First-principles data

Crystal  Space group  Theory  Calculated onset above band gap [eV]  Onset of direct absorption at 10 per μm [eV]  Direct absorption at 589 nm [per μm]  Efficiency of an ideal solar cell 0.5 μm thick by direct absorption [%]
monoclinic PbYbBr₄  No. 10  r2SCAN+rVV10 shifted to the HSE06 gap  0.11  2.97  0.00  14.8
triclinic MnF₆  No. 2  r2SCAN+U+rVV10 shifted to the HSE06 gap  0.25  2.33  0.00  16.1